r²SCAN gives Mn2GeS4 (space group Pnma) a theoretical density of 3.64 g/cm³, an energy relative to the most stable decomposition products of -2 meV per atom and an E_coh of 3.98 eV per atom. Measurements on it find a density of 3.56 g/cm³ (orthorhombic, experimental).
r²SCAN predicts that RuCeGe5 (space group I4/mcm, tetragonal) has a theoretical density of 7.72 g/cm³, an energy relative to the most stable decomposition products of 45 meV per atom, an E_coh of 4.64 eV per atom and a D(E_F) of 0.44 per eV per atom.
r²SCAN predicts that ZnGa5TiN7 (space group P1) has a theoretical density of 5.75 g/cm³, an energy relative to the most stable decomposition products of 34 meV per atom and an E_coh of 4.58 eV per atom.
r²SCAN predicts that Li5NbO4 (space group P21/m) has a theoretical density of 3.74 g/cm³, an energy relative to the most stable decomposition products of 61 meV per atom and an E_coh of 4.74 eV per atom.
r²SCAN+rVV10 gives a-Hf0.6Ta0.29Al0.11Ox (remark: a learned potential made the glass) a mass per unit volume of 8.41 g/cm³.
r²SCAN predicts that W5SrGe3 (space group Pmm2, orthorhombic) has a theoretical density of 12.01 g/cm³, an energy relative to the most stable decomposition products of 70 meV per atom, an E_coh of 6.04 eV per atom and a D(E_F) of 0.37 per eV per atom.
r²SCAN+rVV10 predicts that Ag2TeSe2 (space group C2/m, monoclinic) has a theoretical density of 6.95 g/cm³, an energy relative to the most stable decomposition products of 86 meV per atom, an E_coh of 2.85 eV per atom and a D(E_F) of 0.21 per eV per atom.
r²SCAN+rVV10 predicts that CuK5As2 (space group P6_3/mmc, hexagonal) (remark: elastically unstable) has a theoretical density of 2.60 g/cm³.
r²SCAN gives Ir2NdP2 (space group P4/nmm, tetragonal) a theoretical density of 11.82 g/cm³, an energy relative to the most stable decomposition products of 24 meV per atom and a D(E_F) of 0.31 per eV per atom.
r²SCAN predicts that AlGe (space group P2/c, monoclinic) has a theoretical density of 4.23 g/cm³, an energy relative to the most stable decomposition products of 27 meV per atom, an E_coh of 3.71 eV per atom and a D(E_F) of 0.20 per eV per atom.
r²SCAN+rVV10 predicts that MgCdZn2Se4 (space group I-42m) has a theoretical density of 4.90 g/cm³, an energy relative to the most stable decomposition products of 22 meV per atom and an E_coh of 3.11 eV per atom.
r²SCAN gives Al12Ti (space group P6_3/m, hexagonal) a theoretical density of 2.97 g/cm³, an energy relative to the most stable decomposition products of 98 meV per atom, an E_coh of 3.71 eV per atom and a D(E_F) of 0.52 per eV per atom.
r²SCAN predicts that Pd30Zn4As (space group C2/m) has a theoretical density of 11.33 g/cm³, an energy relative to the most stable decomposition products of 23 meV per atom, an E_coh of 3.96 eV per atom and a D(E_F) of 1.01 per eV per atom.
PBEsol predicts that Bi5Ba3 (space group Fdd2, orthorhombic) has a theoretical density of 8.05 g/cm³, an energy relative to the most stable decomposition products of -1 meV per atom and a D(E_F) of 0.46 per eV per atom.
r²SCAN gives ordered YHf0.5Ti1.5Ir2 (space group C222, orthorhombic) a theoretical density of 10.63 g/cm³, an avg. NN distance r_NN of 2.683 Å, a lattice parameter a of 6.056 Å, a b-axis lattice constant of 10.79 Å, a lattice parameter c of 6.066 Å and an average distance between Ti and its 4 nearest neighbours of 2.557 Å.
r²SCAN predicts that Cu8Ni2RuCo (space group I4/mmm, tetragonal) has a theoretical density of 9.483 g/cm³, an avg. NN distance r_NN of 2.496 Å, a lattice parameter a of 3.555 Å, a lattice parameter c of 21.77 Å and an average nearest-neighbor distance at the 12-coordinate Co site of 2.579 Å.